Simulation summary

compound & space group & functional & result \\
\hline
hcp Re & P6_3/mmc & PET-MAD-S 1.6 (machine-learned potential) & conventional cell volume 29.45 Å³; number of atoms in the cell 2 \\
CuAg3Hg2Sn2Te8 & C2 & PET-MAD-S 1.6 (machine-learned potential) & conventional cell volume 1059 Å³; number of formula units Z 2; volume per atom 33.11 Å³ \\